We ran DFT-r2SCAN on PdCdSb (F-43m) and found that its share of sunlight that a flat surface absorbs is 41 %, its plasmonic quality −ε1/ε2 at 633 nm is 0.00, its reflectance at 633 nm is 41 % and its transmittance of daylight through a film 10 nm thick is 32 %.
When Cd₂CaGe₂ (I4/mmm, tetragonal) is calculated with DFT-r2SCAN, the share of sunlight that a flat surface absorbs is 47 %, the plasmonic quality −ε1/ε2 at 633 nm is 0.00, the reflectance at 633 nm is 49 %, the transmittance of daylight through a film 10 nm thick is 25 % and the contrast of the reflectance between polarisations at 633 nm is 28 points.